Simulation summary

r2SCAN meta-GGA gives Mo2WIn3O12 [C2/m] (remark: another spin order may be lower) a magnetic moment of 1.00 μB/formula unit.
SCAN gives CoLa2Ni7Zn2 [P-6m2] (remark: another spin order may be lower) a total spin moment of 2.19 μB per formula unit.
r2SCAN meta-GGA predicts that Ti2Te2S [P21/m] has a total magnetic moment of 0.23 μB/formula unit.
r2SCAN meta-GGA predicts that ClFeLaNb2O7 [P4/mmm] (remark: another spin order may be lower) has a total spin moment of 4.08 μB/formula unit.
r2SCAN meta-GGA predicts that AsFeLaO [P4/nmm] has a total magnetization of 0.00 μB per formula unit.
PBE+U gives CdMnS2 [Cm] a total magnetic moment of 0.00 μB per formula unit.
r2SCAN meta-GGA predicts that LaNi4 [R-3m] (remark: the magnetic order is undecided) has a total magnetic moment of 1.08 μB per formula unit.
OFR2 gives CuOPU [P4/nmm] (remark: other calculations of this phase find no net moment) a total magnetic moment of 1.97 μB/formula unit.